First-principles data

formula  symmetry  functional  result
orthorhombic Ba5Bi2Sb  Pbam  r2SCAN+rVV10  energy above hull (E_hull) 31 meV atom⁻¹; E_coh 3.54 eV atom⁻¹; N(E_F) 0.09 per eV per atom; band-structure Sommerfeld coefficient γ_band 1.76 mJ/(mol K²); density 5.79 g/cm³; spin-orbit-corrected formation energy per atom -1.148 eV atom⁻¹
tetragonal NiCu4  I4/mmm  DFT (r2SCAN)  energy above hull (E_hull) 23 meV atom⁻¹; E_coh 4.02 eV atom⁻¹; N(E_F) 0.46 per eV per atom; band-structure Sommerfeld coefficient γ_band 5.45 mJ/(mol K²); density 9.28 g/cm³
tetragonal Ni2AuIn2  P4/mbm  DFT (r2SCAN)  energy above hull (E_hull) 73 meV atom⁻¹; E_coh 3.63 eV atom⁻¹; N(E_F) 0.51 per eV per atom; band-structure Sommerfeld coefficient γ_band 6.05 mJ/(mol K²); density 11.28 g/cm³; spin-orbit-corrected formation energy per atom -0.130 eV atom⁻¹
orthorhombic YNiGaGe2  Cmmm  DFT (r2SCAN)  energy above hull (E_hull) 20 meV atom⁻¹; E_coh 4.48 eV atom⁻¹; N(E_F) 0.40 per eV per atom; band-structure Sommerfeld coefficient γ_band 4.75 mJ/(mol K²); density 6.70 g/cm³